Computed values

Compound & Space group & Method & Result \\
\hline
C10H6Br2AgI4N2 & P-1, no. 2 & HSE06+D3(BJ) & cell volume 444.7 Å³; number of formula units Z 1 \\
MgZr3 intermetallic & I4/mmm, no. 139 & DFT-LDA & cell volume (Z = 2) 168.0 Å³ \\
HfZr2PtSe8 (hafnium zirconium platinum selenide) & P1, no. 1 & r²SCAN+D3(BJ) & cell volume 584.1 Å³; number of formula units Z 2 \\
ZrTaGe2 (zirconium tantalum germanide) & R-3m, no. 166 & DFT (PBE) & cell volume (hexagonal axes, Z = 3) 232.2 Å³ \\
MgAu2F12 (magnesium gold fluoride) & P-4m2, no. 115 & HSE06+D3 & cell volume 233.4 Å³; number of atoms in the cell 15 \\
LiBaTlSb2 & I-4m2 & DFT (PBEsol) & cell volume (Z = 2) 300.4 Å³ \\
MgY2HfO6 (magnesium yttrium hafnium oxide) & R3, no. 146 & r2SCAN meta-GGA & cell volume (hexagonal axes) 380.7 Å³; number of formula units Z 3 \\
InSbSSe2 & P3m1, no. 156 & PET-OMat-S+D3(BJ) (machine-learned potential) & cell volume 124.5 Å³; number of atoms in the cell 5 \\
Zr2Cr3Mn & C2/m & r2SCAN meta-GGA & cell volume (12 atoms) 199.3 Å³ \\
AgPd5Al9 intermetallic & R3, no. 146 & HSE06 hybrid DFT & cell volume (hexagonal axes, 45 atoms) 727.7 Å³ \\
Rb27Li5Si32 (rubidium lithium silicide) & P1, no. 1 & HSE06 hybrid DFT & cell volume (64 atoms) 2154 Å³ \\
chalcopyrite magnesium germanium phosphide & - & r²SCAN+rVV10 & cell volume 349.8 Å³; number of formula units Z 4 \\
As3P & Pmm2, no. 25 & r2SCAN meta-GGA & cell volume (4 atoms) 83.44 Å³ \\
Ba4PdSeBr2 & P2/m, no. 10 & r²SCAN+rVV10 & cell volume (Z = 1) 292.3 Å³ \\
In8NAs7 & R3, no. 146 & optPBE-vdW & cell volume (hexagonal axes, Z = 3) 1227 Å³; volume per atom 25.56 Å³ \\
BaSr intermetallic & Fd-3m, no. 227 & DFT (PBEsol) & cell volume 873.0 Å³; number of formula units Z 8 \\
wurtzite CdS & P63mc & Stillinger-Weber (force field) & cell volume 99.33 Å³; number of atoms in the cell 4 \\
Ta4AlGeC2 & P-6m2 & DFT-LDA & cell volume 110.0 Å³; number of atoms in the cell 8 \\
C3Si5 & P3m1, no. 156 & PET-OMAD-S (machine-learned potential) & cell volume (Z = 1) 96.87 Å³ \\
Mg2Ti3O8 & P63mc & r²SCANh & cell volume (26 atoms) 281.1 Å³ \\
LiO (lithium peroxide) & P-6m2, no. 187 & PET-OMat-S (machine-learned potential) & cell volume 34.17 Å³; number of atoms in the cell 4 \\
TcIn32As7P24 & P1, no. 1 & r²SCAN+rVV10 & cell volume 1655 Å³; number of formula units Z 1; volume per atom 25.86 Å³ \\
La2AsF2Cl & P4mm, no. 99 & r2SCAN meta-GGA & cell volume (Z = 1) 122.3 Å³ \\
GeSiC & Ima2, no. 46 & DFT (PBEsol) & cell volume 162.1 Å³; number of formula units Z 4; volume per atom 13.51 Å³ \\
PbGe2Se3 & Cmc21 & r²SCAN+rVV10 & cell volume 606.7 Å³; number of formula units Z 4 \\
rocksalt boron phosphide & - & DFT (PBEsol) & cell volume 79.05 Å³; number of formula units Z 4; volume per atom 9.882 Å³ \\
HfZr3CN2 & C2 & DFT (PBEsol) & cell volume (14 atoms) 192.2 Å³ \\
TiPd2Pt & I4/mmm & r2SCAN meta-GGA & cell volume 238.2 Å³; number of formula units Z 4; volume per atom 14.89 Å³ \\
In4NPAs2 & Amm2, no. 38 & PET-OMat-S (machine-learned potential) & cell volume (16 atoms) 400.7 Å³; volume per atom 25.04 Å³ \\
Pb4Ge2S3Se3 & C2/m & MACE-MPA-0 (machine-learned potential) & cell volume (24 atoms) 639.2 Å³; volume per atom 26.64 Å³ \\
trigonal Te & P3121 & MS2 & cell volume 97.93 Å³; number of atoms in the cell 3 \\
In2GaAs3 (indium gallium arsenide) & I-4m2, no. 119 & DFT (PBE) & cell volume 331.5 Å³; number of formula units Z 2; volume per atom 27.62 Å³ \\